First-principles data

Zr4AlC2P (P-6m2, No. 187) / r²SCAN / plasma frequency 3.63 eV / rms Fermi velocity 4.56 ×10⁵ m/s / resistivity times mean free path 17.8 ×10⁻¹⁶ Ω m² / lowest plasma frequency 1.42 eV / highest plasma frequency 4.33 eV / resistivity times mean free path along best axis 12.6 ×10⁻¹⁶ Ω m²
Ni5Zn2Ge (I4/mmm) / r²SCAN / plasma frequency 4.83 eV / rms Fermi velocity 4.44 ×10⁵ m/s / resistivity times mean free path 9.85 ×10⁻¹⁶ Ω m² / lowest plasma frequency 4.30 eV / highest plasma frequency 5.75 eV / resistivity times mean free path along best axis 7.39 ×10⁻¹⁶ Ω m²